According to r²SCAN, BeAs2 (C2/c) has an isochoric heat capacity CV at T = 50 K of 13.2 J/(mol K), an isochoric heat capacity CV at T = 100 K of 31.5 J/(mol K), an isochoric heat capacity CV at T = 200 K of 51.9 J/(mol K), an isochoric heat capacity CV at T = 298 K of 61.5 J/(mol K), an isochoric heat capacity CV at T = 600 K of 70.8 J/(mol K) and an isochoric heat capacity CV at T = 1000 K of 73.5 J/(mol K).